Computed values

tetragonal Pb16Ti15TaO48 (I4mm) by DFT (r2SCAN) => shear elastic modulus 45 GPa, Young modulus 111 GPa
MgHfAu4 (C2/m) by DFT (r2SCAN) => shear elastic modulus 47 GPa, Young modulus 126 GPa
orthorhombic Nb3GaC (Cmcm) by DFT (r2SCAN) => shear elastic modulus 98.6 GPa, Young modulus 256 GPa, ν 0.30, density 8.05 g/cm3, bulk modulus under hydrostatic loading 207 GPa, A^U 1.1
Cu2As2Se5 (C2/m) by r²SCAN+rVV10 => shear elastic modulus 16.0 GPa, Young modulus 41.2 GPa, ν 0.29, density 5.38 g/cm3, bulk modulus under hydrostatic loading 28.5 GPa, A^U 2.3
Mg8AgZn2 (Immm) by DFT (r2SCAN) => shear elastic modulus 24.0 GPa, Young modulus 61.9 GPa, ν 0.29, density 3.29 g/cm3, bulk modulus under hydrostatic loading 48.8 GPa, A^U 3.8
orthorhombic Ba4PtAg3 (Pmm2) by DFT (r2SCAN) => shear elastic modulus 12.7 GPa, Young modulus 33.0 GPa, ν 0.30, density 6.45 g/cm3, bulk modulus under hydrostatic loading 27.1 GPa, A^U 0.20
orthorhombic ZrCo5P2 (Immm) by DFT (r2SCAN) => shear elastic modulus 122 GPa, Young modulus 309 GPa, ν 0.26, density 7.92 g/cm3, bulk modulus under hydrostatic loading 217 GPa, A^U 0.53
rhombohedral HoSc2Mn9 (R-3m) by DFT (r2SCAN) => shear elastic modulus 53 GPa, Young modulus 123 GPa
monoclinic CaAu2Al3 (C2/m) by DFT (r2SCAN) => shear elastic modulus 39.7 GPa, Young modulus 104 GPa, ν 0.31, density 7.35 g/cm3, bulk modulus under hydrostatic loading 92.2 GPa, A^U 0.15
tetragonal Zr2WGe2 (P4/mbm) by DFT (r2SCAN) => shear elastic modulus 93.7 GPa, Young modulus 237 GPa, ν 0.27, density 9.56 g/cm3, bulk modulus under hydrostatic loading 169 GPa, A^U 0.63
hexagonal Fe3GaSn2 (P6/mmm) by DFT (r2SCAN) => shear elastic modulus 63 GPa, Young modulus 157 GPa
orthorhombic ordered Hf0.5Ti0.5Cu2 (Cmmm) by DFT (r2SCAN) => shear elastic modulus 37.6 GPa, Young modulus 104 GPa, ν 0.38, density 9.45 g/cm3, bulk modulus under hydrostatic loading 148 GPa, A^U 19
Y4C4Te (P-1) by r²SCAN+rVV10 => shear elastic modulus 27 GPa, Young modulus 69 GPa
tetragonal Y4SbSe3 (I4/mmm) by DFT (PBEsol) => shear elastic modulus 38 GPa, Young modulus 99 GPa
cubic ScNbW4 (F-43m) by DFT (r2SCAN) => shear elastic modulus 96.9 GPa, Young modulus 254 GPa, ν 0.31, density 13.6 g/cm3, bulk modulus under hydrostatic loading 225 GPa, A^U 0.12
monoclinic Sc4GeTe2Se (P2/m) by DFT (r2SCAN) => shear elastic modulus 48.0 GPa, Young modulus 118 GPa, ν 0.23, density 5.27 g/cm3, bulk modulus under hydrostatic loading 74.0 GPa, A^U 0.52
monoclinic Cr2(PO4)(P2O7) (C2/c) by r²SCAN+U => shear elastic modulus 56.0 GPa, Young modulus 139 GPa, ν 0.24, density 3.24 g/cm3, bulk modulus under hydrostatic loading 88.5 GPa, A^U 0.76
hexagonal Ba3RuN3 (P63/m) by DFT (r2SCAN) => shear elastic modulus 25.7 GPa, Young modulus 65.5 GPa, ν 0.27, density 5.66 g/cm3, bulk modulus under hydrostatic loading 46.6 GPa, A^U 0.16
monoclinic Zn3AsP (P21/m) by DFT (r2SCAN) => shear elastic modulus 21.8 GPa, Young modulus 55.2 GPa, ν 0.27, density 5.18 g/cm3, bulk modulus under hydrostatic loading 33.4 GPa, A^U 3.7
monoclinic Li4Sr3Ge2N6 (C2/m) by DFT (r2SCAN) => shear elastic modulus 59.1 GPa, Young modulus 146 GPa, ν 0.23, density 4.46 g/cm3, bulk modulus under hydrostatic loading 90.8 GPa, A^U 0.24
orthorhombic LaAuAl (Pnma) by DFT (r2SCAN) => shear elastic modulus 23.1 GPa, Young modulus 62.2 GPa, ν 0.35, density 8.67 g/cm3, bulk modulus under hydrostatic loading 62.6 GPa, A^U 3.3
orthorhombic YPb2 (Cmcm) by DFT (r2SCAN) => shear elastic modulus 31.0 GPa, Young modulus 78.7 GPa, ν 0.27, density 9.77 g/cm3, bulk modulus under hydrostatic loading 55.7 GPa, A^U 0.50
CaZr2TeO8 (Cmmm) by DFT (r2SCAN) => shear elastic modulus 86.1 GPa, Young modulus 223 GPa, ν 0.30, density 5.16 g/cm3, bulk modulus under hydrostatic loading 180 GPa, A^U 1.5
hexagonal LaIr3Pd2 (P6/mmm) by DFT (r2SCAN) => shear elastic modulus 81.1 GPa, Young modulus 215 GPa, ν 0.33, density 14.4 g/cm3, bulk modulus under hydrostatic loading 206 GPa, A^U 0.21